First-principles data

1. potassium sulfide in P6₃/mmc, no. 194: MACE-MPA-0 (machine-learned potential) volume of the unit cell 178.1 Å³, number of atoms in the cell 6, volume per atom 29.68 Å³
2. W₂TiS₆ in P6̄m2, no. 187: GFN1-xTB (tight binding) (remark: doubtful: it relaxed to a cell whose proportions differ from the given one's by over 8%) unit cell volume 155.4 Å³, number of formula units Z 1
3. CuAu-ordered AgInSe2 in P-4m2: GGA-PBE unit-cell volume 116.5 Å³, number of atoms in the cell 4
4. CsTlMgBr4 in P21/m: r²SCAN+rVV10 volume of the conventional unit cell (Z = 2) 491.0 Å³
5. Ba4Zr3PbO12 in Im-3m: r²SCAN+rVV10 unit cell volume (Z = 2) 596.9 Å³, volume per atom 14.92 Å³
6. K₂CeSbSe₄ in P2/m, no. 10: r²SCAN+rVV10 unit cell volume (8 atoms) 240.1 Å³
7. Cs₂AgBr in R3m, no. 160: GGA-PBEsol unit cell volume (hexagonal axes) 584.6 Å³, number of formula units Z 3
8. InSb-IV in Cmcm: AM05 unit cell volume (24 atoms) 648.8 Å³
9. gallium telluride in Fmm2, no. 42: rev-vdW-DF2 unit cell volume (16 atoms) 496.9 Å³
10. BaSc₂Zr in P6̄m2, no. 187: GGA-PBE unit cell volume 118.9 Å³, number of atoms in the cell 4
11. AsSeI in P21/c: optB86b-vdW (remark: it relaxed far from the starting structure) cell volume V (Z = 4) 346.4 Å³
12. NbMo₇ in P4/mmm, no. 123: GGA-PBEsol unit-cell volume (8 atoms) 124.4 Å³
13. CaSnN₂ in I4₁/amd, no. 141: r²SCAN+rVV10 unit-cell volume (16 atoms) 211.5 Å³
14. rock-salt tantalum carbide in Fm3̄m, no. 225: r²SCAN volume of the conventional unit cell (Z = 4) 89.19 Å³, volume per atom 11.15 Å³
15. SrCu₂O₃ in Cmmm, no. 65: PET-MAD-S 1.6 (machine-learned potential) volume of the unit cell (Z = 2) 158.2 Å³
16. K₄CaPu₃O₈ in R3̄m, no. 166: r²SCAN+U cell volume V (hexagonal axes, Z = 3) 813.1 Å³
17. Na₄WO₅ in P1̄, no. 2: GGA-PBE unit-cell volume 249.2 Å³, number of formula units Z 2
18. NiMo in Pm-3m: r²SCAN volume of the unit cell (2 atoms) 26.30 Å³, volume per atom 13.15 Å³
19. Cd3STe2 in P31m: PET-OMat-S+D3(BJ) (machine-learned potential) unit-cell volume 375.1 Å³, number of formula units Z 2
20. KHS in Pmm2: PET-OMAD-S+D3(BJ) (machine-learned potential) volume of the conventional unit cell 56.74 Å³, number of atoms in the cell 3
21. LiPtSn in F4̄3m, no. 216: HSE12s conventional cell volume (Z = 4) 232.5 Å³
22. Re₃Ru in Imm2, no. 44: PET-OMat-S (machine-learned potential) cell volume 117.6 Å³, number of atoms in the cell 8
23. CaGa₅ in F4̄3m, no. 216: GGA-PBE volume of the unit cell 494.5 Å³, number of atoms in the cell 24, volume per atom 20.60 Å³
24. HfTiPd in Pnma: SevenNet-0 (machine-learned potential) conventional cell volume (Z = 4) 222.7 Å³
25. Pb₄CuO₅ in P2₁/m, no. 11: r²SCAN unit cell volume (Z = 2) 411.4 Å³
26. NiFe₃O₅F in C2, no. 5: r²SCAN+U cell volume V (Z = 4) 410.8 Å³
27. Pt₄Ag in R3̄m, no. 166: PET-MAD-S 1.6 (machine-learned potential) unit cell volume (hexagonal axes) 235.1 Å³, number of formula units Z 3, volume per atom 15.68 Å³
28. Fe2CoPt3Ni2 in Pmm2: EAM (force field) volume of the conventional unit cell (Z = 1) 97.83 Å³
29. NbSeBr in R3m, no. 160: r²SCAN conventional cell volume (hexagonal axes) 872.3 Å³, number of atoms in the cell 36, volume per atom 24.23 Å³
30. CsCu₃TiS₄ in C222, no. 21: r²SCAN+rVV10 unit cell volume (Z = 4) 733.7 Å³
31. zinc oxide in P6₃mc, no. 186: r²SCAN cell volume V 94.40 Å³, number of formula units Z 4, volume per atom 11.80 Å³
32. La2Rh4Ga3 in Cmce: r²SCAN unit cell volume (Z = 4) 653.8 Å³